r²SCAN+rVV10 predicts that MnSc₂Ta in No. 44 has a volume of 18 Å3/atom.
r²SCAN+rVV10 shifted to the HSE06 gap gives AmBaCl₆ in No. 148 a calculated absorption onset energy minus bandgap of 0.34 eV, a direct absorption edge (α = 10 μm⁻¹) of 2.56 eV, an α_direct at λ = 589 nm of 0.37 per μm and a photovoltaic efficiency limit of a 0.5 μm film from direct optical transitions of 18.9 %.
r2SCAN gives NbTaZn in No. 67 an electric field gradient (EFG) V_zz at tantalum nuclei of -6.11 ×10²¹ V/m², a (V_xx − V_yy)/V_zz at the Ta site of 0.08, a modulus of the tantalum nuclear quadrupole coupling e²Qq/h of 469 MHz, a highest zero-field quadrupole resonance frequency of the Ta nuclei of 100 MHz, an electric field gradient (EFG) V_zz at niobium nuclei of -4.38 ×10²¹ V/m² and a (V_xx − V_yy)/V_zz at the Nb site of 0.70.
PBEsol gives AgS₃ScSn in No. 36 a total (electronic + ionic) dielectric constant of 27.
r²SCAN with spin–orbit coupling gives MgSb4Te7 in P-3m1 (remark: The undoped crystal's own electrons and holes change the coefficient by 10 μV/K or more up to 10¹⁸ per cm³ at 300 K, up to 10¹⁹ at 600 K and up to 10²⁰ at 900 K, and the second set's often at heavier doping and lower temperature too. Those values, of which some even have their sign reversed, hang on the gap, and on giving electrons and holes the same relaxation time. r2SCAN can close a real gap. HSE06 gives these bands a gap of 0.12 eV) a conductivity-to-relaxation-time ratio (undoped, a direction, 300 K) of 0.44 ×10¹⁸ per Ω m s, a conductivity-to-relaxation-time ratio (undoped, a direction, 600 K) of 1.3 ×10¹⁸ per Ω m s and a conductivity-to-relaxation-time ratio (undoped, a direction, 900 K) of 2.5 ×10¹⁸ per Ω m s.
SevenNet-l3i5 (machine-learned potential) predicts that Ag₄MgNi₂Pd₂ in No. 71 has an incompressibility of 120 GPa.
r²SCAN+U gives wolframite-type manganese molybdate (remark: without scattering by spins) a lattice thermal conductivity along the a axis at 300 K from the Boltzmann transport equation with r2SCAN+U of 4.50 W/m·K, a lattice thermal conductivity along the b axis at 300 K (BTE, r2SCAN+U) of 2.72 W/m·K, a r²SCAN+U Boltzmann transport lattice thermal conductivity κ_lat along [001] at 300 K of 7.06 W/m·K, a largest eigenvalue of κ_lat (r2SCAN+U, phonon BTE, T = 300 K) of 7.13 W/m·K and a directionally averaged isotopically pure lattice thermal conductivity κ_lat at 300 K from the Boltzmann transport equation with r²SCAN+U of 4.80 W/m·K.
r2SCAN gives Mg₇Y₂ in No. 63 an Y 4d partial density of states at the Fermi level per eV per Y atom of 1.42.